Al₆Ir₄NbTa (I4/mmm) by HISS -> unit cell volume (24 atoms) 341.6 Å³